CuGa3P2Se2 [P-4m2] by GW (G0W0@r2SCAN) => Z factor at the valence band edge 0.72, quasiparticle weight at the conduction band minimum 0.78
CsBrF4 [Immm] by HSE06 => electronic contribution to the dielectric constant 2.41, optical index n 1.55, Δn 0.225, reflectance R (hν < Eg) 0.047, electronic polarisability 8.99 Å³ per formula unit
Pd2AgAu3 [Fddd] by r²SCAN => C11 227 GPa, C12 139 GPa, C13 105 GPa, C22 189 GPa, C23 139 GPa, C33 225 GPa
RbDy2Cl7 [Pnma] by r2SCAN+rVV10 => electron effective mass for density of states calculations 1.6 m_0, conduction band effective density of states Nc at 300 K 4.8e+19 per cm³, energy difference between the first and second conduction bands 0.00 eV, effective hole mass 3.6 m_0, hole DOS mass mdh 6.7 m_0, effective valence band density of states (300 K) 4.3e+20 per cm³
CaCu2GeSe4 [I-42m] by r²SCAN => electron band mass 0.20 m_0
Cu3ScTe3 [Imm2] by r2SCAN+rVV10 => average volume per atom 24.0 Å³/atom
Ac4N2S3 [C2/m] by AM05 => hole effective mass (harmonic mean over directions) 1.237 m_0
CoCmO3 [R-3c] by HSE06 => calculated lowest direct bandgap 2.67 eV, calculated energy gap including spin-orbit interaction 2.13 eV